- Ni₂Ag₃ (space group I4/mmm, no. 139): PBEsol+DMFT highest long-lived on-site d-electron moment in the paramagnetic (PM) phase 0.370 Bohr magnetons, instantaneous d-shell moment (maximum over sites) 1.019 Bohr magnetons, mass enhancement m*/m 2.410
- WB on AlSb(110): r²SCAN interface energy E_int 1.68 J/m²
- columbite-type zinc metavanadate: perturbation theory (r2SCAN) AMSET input high-frequency relative permittivity 6.6
- Cr2TeSe2 (space group Immm): r²SCAN calculated band gap E_g 0.00 eV
- amorphous Sn73W14Zn13 oxide: r2SCAN+rVV10 (remark: a learned potential made the glass) mass density (ρ) 6.467 g cm⁻³, Young's modulus of elasticity 105.045 GPa, average number of nearest neighbors per cation 5.540, avg. bond length 2.028 angstrom, energy of formation -1.800 eV/atom
- CeMnI₆ (space group P3̄1m, no. 162): r2SCAN+U+rVV10 shifted to the HSE06 gap calculated absorption onset relative to the band gap 0.21 eV, photon energy at which the direct absorption coefficient reaches 10 μm⁻¹ 1.80 eV, direct-transition absorption coefficient α(589 nm) 14 per μm, photovoltaic efficiency limit of a 0.5 μm film from direct optical transitions 25.1 %
- KHF₂ (potassium bifluoride) (space group R3̄m, no. 166): r2SCAN shifted to the HSE06 gap photon energy at which the direct absorption coefficient reaches 1 μm⁻¹ 8.78 eV, calculated absorption onset relative to the band gap 0.06 eV, photon energy at which the direct absorption coefficient reaches 10 μm⁻¹ 9.68 eV, direct-transition absorption coefficient α(589 nm) 0.00 per μm, photovoltaic efficiency limit of a 0.5 μm film from direct optical transitions 0.0 %
- Ir2In2B (space group Immm): r²SCAN color coordinate L* 71, a* coordinate in CIELAB color space 5, b* 12, chroma in the CIE L*a*b* colour space 13
- TlSCN (thallium thiocyanate) (space group Pbcm, no. 57): r²SCAN V/N 21.7 Å³/atom
- TaNi₄Al₃ (space group P4/mmm, no. 123): PET-OMat-S (machine-learned potential) elastic stiffness c44 118.5 GPa, Poisson's ratio (Voigt–Reuss–Hill average) 0.336, aggregate compressional wave velocity V_P 5.545 km s⁻¹, v_t (polycrystal) 2.756 km s⁻¹, Debye temperature from elastic wave velocities 396.1 K
- Na₂PbCdCl₆ (space group R3, no. 146): SOGGA (remark: doubtful: it includes the strain energy of another functional's geometry) formation energy -1.37 eV/atom
- HfMnFe₄ (space group F4̄3m, no. 216): PBEsol+DMFT at 600 K with a fixed double counting relative DMFT spectral weight of the magnetic ions at the poorer gap edge (taken as 0 for no gap or a gap set by a wide band) 0.00 %
- Ru₅Ge (space group P3̄m1, no. 164): r²SCAN calculated density 11.53 g cm⁻³, mean distance to the closest neighbouring atom 2.546 angstrom, unit-cell parameter a 4.257 angstrom, cell length c 5.303 angstrom, Ru-site bond distance averaged over the first neighbor shell 2.720 angstrom
- double perovskite Ba₂ScTaO₆ (space group Fm3̄m, no. 225), electrons: HSE06 + spin-orbit coupling highest power factor normalised by the relaxation time at 300 K 15 ×10¹⁰ W/(m K² s), highest power factor normalised by the relaxation time at 600 K 50 ×10¹⁰ W/(m K² s), highest power factor normalised by the relaxation time at 900 K 88 ×10¹⁰ W/(m K² s)
- Ba₅In₂Bi (space group I4/mcm, no. 140): r²SCAN ω_p 1.68 eV, root-mean-square Fermi velocity 3.07 ×10⁵ m/s, resistivity–mean free path product (ρλ) 57.1 ×10⁻¹⁶ Ω m², plasma frequency along the direction where it is lowest 1.12 eV, plasma frequency along the direction where it is highest 1.89 eV, best-axis ρλ 44.6 ×10⁻¹⁶ Ω m²
- VPd12 (space group Im-3), Zn substituting for Pd, 1 in 24: SevenNet-0 (machine-learned potential) energy of substitution -1.03 eV
- Nb₆C₅ (111̄) grown on Ta₂AlC (0001): r2SCAN+rVV10 separation work 4.29 J/m², minimum atom–atom distance between film and substrate 2.14 angstrom, work function of the film minus that of the substrate -0.68 eV
- HfTi₃C₂As₂ (space group P3m1, no. 156): r²SCAN electronic density of states at the Fermi level N(E_F) 0.68 per eV per atom
- BaZr2O5 (space group C2/m), at 300 K: r²SCAN median v_g (heat carriers, lowest-κ direction) 1.7 km s⁻¹, median τ_ph (heat carriers, lowest-κ direction) 3.5 ps
- NdB₆ (111) grown on TlInSe₂ (110): r2SCAN+rVV10 (remark: this method failed a lab check: work of separation) separation work 0.35 J/m²
- RbCoPaS₃ (space group Cmcm, no. 63): HSE06 calculated minimum direct band gap 1.13 eV
- LiAuCl₂ (space group I4̄2d, no. 122), with the lattice vectors of LiAgCl₂: GGA-PBEsol (remark: doubtful) average ε_∞ 4.018, direction-averaged n(0) 2.005
- Ti₂Co₃Sn₂ (space group R3m, no. 160): r²SCAN bulk modulus B_0 150 GPa
- HoHS (space group P-6m2): r²SCAN average volume of holmium atoms by Bader partitioning 14.1 Å^3, average volume of hydrogen atoms by Bader partitioning 6.8 Å^3, average volume of sulfur atoms by Bader partitioning 23.5 Å^3
- CoIn₆ (space group P4/mmm, no. 123), Mg(In) (site 2 of 3), 1-in-24 replacement: r²SCAN unit-cell parameter a 4.455 angstrom, cell length c 8.060 angstrom, mean distance between the dopant and its 12 nearest neighbours 3.256 angstrom, change in average atomic volume -1.073 %
- In₂Te₃ (indium(III) telluride) (space group I4₁md, no. 109), holes: r2SCAN + spin-orbit coupling thermoelectric power (TEP) at 900 K with doping of 1e+18 per cubic centimetre 606 μV/K, thermoelectric power (TEP) at 900 K with doping of 1e+19 per cubic centimetre 412 μV/K, thermoelectric power (TEP) at 900 K with doping of 1e+20 per cubic centimetre 232 μV/K, thermoelectric power (TEP) at 900 K with doping of 1e+21 per cubic centimetre 95 μV/K
- LaRh₃Sn₂ (space group P6mm, no. 183): r²SCAN electronic density of states at the Fermi level N(E_F) 0.29 per eV per atom
- LaIrGeN (100) (space group P4/nmm, no. 129), film thickness 12.1 Å: vdW-DF3-opt2 (remark: doubtful: it includes the strain energy of another functional's geometry) surface energy 1.44 J/m²
- RhCoNiAl3 (space group P3m1): r²SCAN magnetic moment 0.24 μB/atom
- V₂W₂Os (space group I4/mmm, no. 139): GGA-PBEsol bulk modulus B_0 297 GPa
- LaYNi₂Ge₂ (space group P3̄m1, no. 164): r²SCAN electric field gradient (EFG) V_zz at nickel nuclei 3.10 ×10²¹ V/m², Ni-site field-gradient asymmetry parameter 0.00, abs(C_Q) for Ni 12.1 MHz, highest ν_NQR(Ni) 6.07 MHz, electric field gradient (EFG) V_zz at germanium nuclei 3.47 ×10²¹ V/m², Ge-site field-gradient asymmetry parameter 0.00
- PuRuSb (space group P6̄2m, no. 189): r²SCAN electronic density of states at the Fermi level N(E_F) 0.83 per eV per atom